First-principles data

compound	symmetry	theory	ΔE to next VB (same spin) [eV]
Cl₂CuFTl	No. 140	r2SCAN meta-GGA	0.46
AgMg₂O₆W	No. 14	r2SCAN meta-GGA	0.00